Computed values

Formula, Symmetry, System, Method, Remark, Result
monoclinic Al4O15Sc2Sr6, "C2, no. 5", H interstitial defect, DFT-HSE06, -, E(+/-) - E_VBM 3.66 eV; E_CBM - E(+/-) 2.11 eV
sinoite (N2OSi2), -, B-B pair (B_{Si}–B_{Si}), DFT-r2SCAN, the host may rearrange around B_Si–B_Si(+1); the host may rearrange around B_Si–B_Si(0), E(+/0) - E_VBM 0.45 eV
3R-WSe2, R3m, "Se vacancy, site 3a at 0 0 0.25", r2SCAN+rVV10 with HSE06 band edges, -, E(0/-) - E_VBM 1.10 eV; E_CBM - E(0/-) 0.44 eV
antifluorite GeMg2, -, Co at the Mg position, r2SCAN with HSE06 band edges, -, E(0/-) - E_VBM 0.22 eV; E_CBM - E(0/-) 0.29 eV
monoclinic La2O5Si, -, "O vacancy defect, on the 4e position, fractional coordinates 0.11, 0.13, 0.95", r2SCAN with HSE06 band edges, further charges may be stable, E(2+/+) - E_VBM 3.62 eV; E_CBM - E(2+/+) 2.62 eV; E(+/0) - E_VBM 4.86 eV; E_CBM - E(+/0) 1.38 eV; E(0/-) - E_VBM 5.53 eV; E_CBM - E(0/-) 0.71 eV
monoclinic Ag2O3Se, "P2_1/c, no. 14", "Cd at the Ag position, on the 4e position, fractional coordinates 0.23, 0.08, 0.13", r2SCAN with HSE06 band edges, -, E(+/-) - E_VBM 2.80 eV
monoclinic ordered SrSe0.25S0.75, "C2/m, no. 12", Se self-interstitial, DD-RSH-CAM, -, E(2+/+) - E_VBM 0.73 eV; E_CBM - E(2+/+) 3.32 eV; E(+/0) - E_VBM 0.75 eV; E_CBM - E(+/0) 3.29 eV
trigonal ordered Mg0.125Zn0.875O, "P3m1, no. 156", H interstitial defect, DFT-HSE06, -, E(+/0) - E_VBM 2.77 eV; E_CBM - E(+/0) 0.04 eV